Calculated properties

At the r²SCAN+U level, Fe₃B₇O₁₄ (Cc, #9) (at 300 kelvin) shows a lattice thermal conductivity (a) of 12 W/(m K), a lattice thermal conductivity (b) of 12 W/(m K) and a lattice thermal conductivity (c) of 12 W/(m K). At the DFT-r2SCAN level, Ba2CaMgAl2F14 (C2/c) (at 300 K) shows a lattice thermal conductivity (a) of 1.4 W/(m K), a lattice thermal conductivity (b) of 1.8 W/(m K) and a lattice thermal conductivity (c) of 1.4 W/(m K).